Calculated properties

3R beta-CuSCN (R3m), Si on N's site, in equilibrium with the phases into which the crystal would decompose by r2SCAN with HSE06 band edges → E_form (E_F at midgap) 5.82 eV